r2SCAN+rVV10 gives TaClF8 in Pcca an electron effective mass of 8.40 m_e.
DFT (r2SCAN) gives CaP2N4 in Cc a C44 of 105 GPa, a C55 of 125 GPa, a C66 of 61.9 GPa, a C15 of 2.5 GPa, a C25 of 36.9 GPa and a C35 of -3.5 GPa.
DFT (r2SCAN) predicts that PdTi3S6 in R-3 has an unscreened Drude ħω_p of 1.84 eV, a lowest unscreened intraband plasma energy over electric-field directions of 1.60 eV, a lowest bulk plasmon energy of 20.72 eV, a solar absorptance at zero transmittance of 58 %, a light transmittance τ_v of a 10 nm layer of 40 % and a spectral extent of optical hyperbolicity of 0.00 eV.
DFT (r2SCAN) predicts that ZnRh2Se4 in Fd-3m (at T = 600 K) has a frequency at 50% cumulative lattice thermal conductivity of 46 1/cm and a frequency at 90% cumulative lattice thermal conductivity of 119 1/cm.
DFT (r2SCAN) gives substitutional Sn on the In site adjacent to a vacant O site in c-In2O3 a binding energy of the complex ((Sn_In–Va_O)⁺³ formed from Sn_In⁺¹ + Va_O⁺², isolated defects minus complex) of -0.96 eV.
Boltzmann equation in r2SCAN gives Pd6Ag2S in Fm-3m (remark: without scattering by electrons; metallic, and in good metals electrons carry most of the heat; the lattice part leaves out scattering by electrons, so may be too high) a max-to-min anisotropy ratio of the phonon thermal conductivity at 300 K from r²SCAN BTE calculations of 1.00, a κ_lat along the lowest-conductivity axis (T = 300 K, BTE, r²SCAN) of 1.60 W/m-K and an average κ_L at 300 K (BTE, r2SCAN) of 1.60 W/m-K.
DFT (r2SCAN) predicts that Rb7Au5H2 in Immm has an ε_2^inter(3 eV) of 1.1 and an ε_2^inter(5 eV) of 3.3.
r2SCAN+rVV10 predicts that Tl(NH3)2Br in C2/c has a number of electrons in occupied 6s states per Tl atom of 1.9, an occupied Tl 6s band center relative to the valence band maximum of -3.09 eV, a number of electrons in occupied 6p states per Tl atom of 0.8, an occupied Tl 6p band center relative to the valence band maximum of -1.44 eV, a number of electrons in occupied 2p states per N atom of 4.3 and an occupied N 2p band center relative to the valence band maximum of -5.11 eV.
r2SCAN+rVV10 gives Ba3CeS7 in Imm2 a lattice thermal conductivity along the most conductive direction at 300 K (BTE, r2SCAN) of 2.67 W/m-K.
DFT (r2SCAN) gives K2Ac2Hf3O10 in I4/mmm a main component V_zz of the EFG tensor at K of 0.36 ×10²¹ V/m², a (V_xx − V_yy)/V_zz at the K site of 0.00, an unsigned quadrupole coupling constant (QCC) of K of 0.526 MHz, a highest ν_NQR(K) of 0.263 MHz, a main component V_zz of the EFG tensor at Ac of 6.99 ×10²¹ V/m² and a (V_xx − V_yy)/V_zz at the Ac site of 0.00.
DFT (r2SCAN) predicts that Ti3ON in R3c has an ε_1 at 633 nm of 3.9 and an Im(ε) at 633 nm of 17.
r2SCAN with HSE06 band edges gives H in an interstitial position in orthorhombic BaCu2Se2 (growth conditions most conducive to defect formation) a formation energy with the Fermi level at midgap of 1.91 eV.